crystal, symmetry, theory, remark, result
ordered RbBr0.5Cl0.5, "R-3m, rhombohedral", r²SCAN+rVV10, -, hole mass (in the ab plane) 4.0 m_e; hole mass (along c) 17 m_e
Cu4MgNb2Te8, "I-42m, tetragonal", "AMSET without the carriers' screening of phonons (r²SCAN's bands fitted to HSE06's, with spin-orbit coupling)", -, share of polar phonons in the pure crystal's scattering of holes at 600 K 93 %; ratio of the best axis's peak power factor with holes at 600 K by AMSET to the worst axis's at that doping 32.2; peak power factor with holes at 600 K by AMSET along the best axis 20.4 μW/(cm K²); conductivity with 10¹⁹ holes per cm³ at 600 K by AMSET 42 S/cm; mobility with 10¹⁹ holes per cm³ at 600 K by AMSET 26 cm²/(V s)
In4Sn3O12, "P1, triclinic", r²SCAN, -, energy of formation -1.82 eV/atom
K2(HCO3)F·H2O, "P21/m, monoclinic", r²SCAN, without LO-TO splitting, top optical phonon 3505 cm-1
La4GeP2Se, P2/m, r²SCAN+rVV10, -, energy of formation -1.75 eV/atom
SiGe(001) with a ZrMo2 overlayer, -, r²SCAN, -, interface energy -0.07 J/m²
V4Rh4Pd5, "I4/m, tetragonal", r²SCAN, -, mean spins with what they induce (V) 0.84 μB
La3Y2, "R-3m, rhombohedral", LDA, doubtful: it includes the strain energy of another functional's geometry, energy of formation 0.06 eV/atom
ZnGa6Al, "C2/m, monoclinic", r²SCAN, -, nearest neighbours (Ga–Ga) 2.61 Å; nearest neighbours (Zn–Ga) 2.66 Å; nearest neighbours (Ga–Al) 2.67 Å
CdGaAlSe3Te, P1, MACE-MPA-0 (machine-learned potential), -, bulk modulus 33 GPa
a-La2O3-Al2O3 (molar ratio 61:39), -, r²SCAN+rVV10, a learned potential made the glass, harmonic heat capacity (500 K) 0.470 J/(g K); harmonic heat capacity (600 K) 0.484 J/(g K)
MgSb2Se4, "C2/m, monoclinic", HSE06 + SOC, -, undoped Seebeck coefficient with scattering by density of states (600 K) -863 μV/K; undoped Seebeck coefficient with scattering by density of states (900 K) -580 μV/K